Simulation summary

| Crystal | Space group | System | Theory | Result |
|---|---|---|---|---|
| Ge6 Tc7 U4 | Im-3m | (100)-oriented surface, half a layer of U₄Tc₂ termination above Ge | r2SCAN | γ_surf 2.28 J/m^2 |
| ThCr2Si2-type KNi₂Se₂ | - | - | r2SCAN | N_3d(EF) of Ni in states/(eV·Ni atom) 0.77; N_4p(EF) of Se in states/(eV·Se atom) 0.51 |
| H12 K2 N6 Zr1 | R-3c | - | r2SCAN | bulk modulus of elasticity 24.5 GPa |
| Ca1 Ga2 Pd2 | P4/nmm | - | r2SCAN | G 20.0 GPa; E-modulus 55.9 GPa; negative ratio of transverse to axial strain 0.40; ρ 6.98 g/cm3; bulk modulus of elasticity 91.8 GPa; Ranganathan–Ostoja-Starzewski anisotropy index 2.1 |
| MnCoIr6 | P4/mmm | - | r2SCAN | perceptual lightness L* 87; CIELAB a* 1; colour coordinate b* -2; CIELAB chroma C* 2 |
| Ra2YMoO6 | Fm-3m | -1.5% biaxial strain in the (001) plane | LDA | calculated Eg 0.00 eV |
| Br5 Li4 Tl1 | P3m1 | - | r2SCAN+rVV10 | enthalpy of formation -1.52 eV per atom |
| Fe1 Si2 Y2 | Immm | - | r2SCAN | nearest-neighbour Fe–Si distance 2.38 angstrom; nearest-neighbour Y–Si distance 2.98 angstrom |